Simulation summary

Compound & Symmetry & Functional & Result \\
\hline
ScNbCu₂Al₂ & I4̄2d & r²SCAN & cell volume 412.6 Å³; number of atoms in the cell 24 \\
AgRh4Ti5 & P4/mmm & r²SCAN & volume of the unit cell 152.0 Å³; number of formula units Z 1; volume per atom 15.20 Å³ \\
Nb₂TiMo & P4/mmm & LDA & unit cell volume (4 atoms) 64.53 Å³ \\
W₅Nb & P4/mmm & GGA-PBEsol & cell volume (Z = 1) 95.77 Å³; volume per atom 15.96 Å³ \\
TiGe & P6₃/mmc & LDA & unit-cell volume 65.83 Å³; number of atoms in the cell 4 \\
Fe₂NiRuP₂ & Pmc2₁ & r²SCAN & unit cell volume 136.3 Å³; number of formula units Z 2; volume per atom 11.36 Å³ \\
Pr₂Te₄O₁₁ & C2/c & optB88-vdW & unit cell volume (68 atoms) 1066 Å³ \\
MnTiO₄ & P2₁/c & r²SCAN+U & volume of the unit cell 118.4 Å³; number of formula units Z 2 \\